Calculated properties

AM05 predicts that ordered Cd$_{0.75}$Hg$_{0.25}$Se$_{0.5}$S$_{0.25}$Te$_{0.25}$ (space group #8) has a cell volume of 468.4 Å³, a number of atoms in the cell of 16 and a volume per atom of 29.28 Å³.

LDA predicts that ScYSi$_{2}$O$_{7}$ (space group #5) has a cell volume (Z = 2) of 257.5 Å³.

r²SCAN+U gives Fe9Ga7O24 (space group P1) a cell volume of 420.0 Å³, a number of atoms in the cell of 40 and a volume per atom of 10.50 Å³.

r²SCAN+rVV10 gives KCaMg3Bi3 (space group P-6) a cell volume of 289.7 Å³ and a number of formula units Z of 1.

PBEsol gives ZrNiO$_{3}$ (space group #148) a cell volume (hexagonal axes, 30 atoms) of 333.1 Å³.

r2SCAN gives V$_{2}$Cu$_{6}$S$_{4}$TeSe$_{3}$ (space group #8) a cell volume of 672.6 Å³, a number of formula units Z of 2 and a volume per atom of 21.02 Å³.

r2SCAN gives BeIr$_{2}$Fe (space group #225) a cell volume of 196.5 Å³ and a number of formula units Z of 4.

LDA gives V2O3 (space group R-3m) a cell volume (hexagonal axes, Z = 3) of 259.6 Å³.

HISS+SOC gives SnHf$_{2}$Te$_{3}$H$_{6}$ (space group #8) a cell volume (24 atoms) of 351.7 Å³.

SevenNet-l3i5+D3(BJ) (machine-learned potential) gives Tl$_{2}$O (space group #166) a cell volume (hexagonal axes) of 416.0 Å³ and a number of atoms in the cell of 18.

PBE predicts that WSnLi$_{2}$O$_{6}$ (space group #146) has a cell volume (hexagonal axes, Z = 3) of 321.5 Å³ and a volume per atom of 10.72 Å³.

r2SCAN gives BaPdZnGe2 (space group I-4m2) a cell volume of 213.4 Å³, a number of atoms in the cell of 10 and a volume per atom of 21.34 Å³.

r2SCAN predicts that Co$_{7}$Fe$_{7}$Si$_{2}$ (space group #215) has a cell volume (Z = 1) of 178.6 Å³.

r²SCAN+rVV10 predicts that SmOI (space group #129) has a cell volume (Z = 2) of 147.6 Å³ and a volume per atom of 24.60 Å³.

r2SCAN predicts that MnP-type CrP (space group #62) has a cell volume (Z = 4) of 96.35 Å³ and a volume per atom of 12.04 Å³.

LDA gives BiCu$_{3}$PAs$_{2}$ (space group #187) a cell volume (Z = 1) of 163.4 Å³ and a volume per atom of 23.34 Å³.

r²SCAN+rVV10 predicts that CaFeO$_{3}$H (space group #164) has a cell volume of 136.8 Å³ and a number of formula units Z of 2.

AM05 gives Zn$_{2}$Ni$_{4}$ZrGe (space group #123) a cell volume of 101.9 Å³, a number of formula units Z of 1 and a volume per atom of 12.74 Å³.

SG4 predicts that Cd$_{3}$BeSe$_{2}$Te$_{2}$ (space group #42) has a cell volume of 882.9 Å³ and a number of atoms in the cell of 32.

PBEsol predicts that Sn$_{2}$Pd$_{2}$Eu (space group #129) has a cell volume of 220.0 Å³, a number of formula units Z of 2 and a volume per atom of 22.00 Å³.

GFN1-xTB (tight binding) gives rock-salt PbTe a cell volume (8 atoms) of 241.6 Å³.

PBEsol gives Lu$_{6}$AsS$_{4}$ (space group #63) a cell volume (Z = 4) of 875.3 Å³ and a volume per atom of 19.89 Å³.

PBEsol predicts that MnPt$_{4}$Fe$_{5}$ (space group #47) has a cell volume of 129.6 Å³ and a number of atoms in the cell of 10.

HSE06+D3(BJ) predicts that BaPbI (space group R-3m) has a cell volume (hexagonal axes, 18 atoms) of 740.3 Å³.